| Compound | Symmetry | System | Functional | QS(Au) [mm/s] |
|---|---|---|---|---|
| Pd₂AuZn | Fm3̄m | 197Au Mössbauer spectroscopy | r²SCAN | 0.00 |